Computed values

crystal; space group; functional; total energy with respect to the anatase phase [meV/atom]
titanium dioxide(B); C2/m; MACE-MPA-0+D3(BJ) (machine-learned potential); 3.64